| Crystal | Space group | Functional | Wire-grid extinction ratio at 365 nm [dB] | Wire-grid transmittance at 365 nm [%] |
|---|---|---|---|---|
| Y4GaN3 | P63/mmc | Meep, on r2SCAN | 11.5 | 69 |
| PmSe | #194 | Meep, on r2SCAN+rVV10 | 7.0 | 79 |
| BiO$_{2}$Y$_{2}$ | #139 | Meep, on r2SCAN | 11.6 | 77 |